First-principles data

formula  space group  functional  result
apatite-type Ca$_5$(PO$_4$)$_3$Br  -  r2SCAN  heat capacity at 50 K and constant volume 67 J/(mol K); heat capacity at 100 K and constant volume 176 J/(mol K); heat capacity at 200 K and constant volume 302 J/(mol K); heat capacity at 298 K and constant volume 370 J/(mol K); heat capacity at 600 K and constant volume 464 J/(mol K); heat capacity at 1000 K and constant volume 500 J/(mol K)
Ho$_2$Mo$_3$Si$_4$  P2$_1$/c  r2SCAN  energy above the convex hull 6 meV per atom; DOS at the Fermi level 0.32 per eV per atom; Sommerfeld parameter γ from the bare DOS at E$_F$ 6.66 mJ/(mol K²); ρ 8.13 g/cc